r2SCAN+rVV10 gives S6Sb3Te (P21/m) a percentage change in lattice constant a for a volume change of 1% of 0.01, a per cent change in b-axis length for a unit-cell volume change of 1 per cent of 0.12 and a percent change in lattice parameter c per 1% change in volume of 0.55.